Simulation summary

Crystal & Symmetry & System & Functional & Remark & Result \\
\hline
monoclinic Ga$_{2}$Ni$_{4}$Y$_{2}$La & C2/m, No. 12 & - & r2SCAN & metallic, and in good metals electrons carry most of the heat & bulk over shear modulus 2.98; longitudinal sound speed 4.52 km/s; transverse sound speed 2.18 km/s; mean sound speed 2.45 km/s; Debye temperature 277 K; minimum lattice thermal conductivity 0.71 W/(m K) \\
W & Pm-3n & Sc substituting for W (12-fold site), 1 in 32 & r2SCAN & - & substitution energy 1.58 eV \\
monoclinic InLa$_{4}$Si & P2$_{1}$/m, No. 11 & - & r2SCAN & - & field gradient Vzz (Si) 1.93 ×10²¹ V/m² \\
orthorhombic Nb$_{3}$KO$_{8}$ & Cmcm, No. 63 & vacant O site ($\mathrm{Va_{O}}$), 8f (0, 0.3, 0.59), growth conditions giving the lowest defect formation energy & r²SCAN with HSE06 band edges & further charges may be stable & formation energy with Fermi level at valence band top (charge +2) -4.70 eV; formation energy with Fermi level at valence band top (charge 0) 2.68 eV \\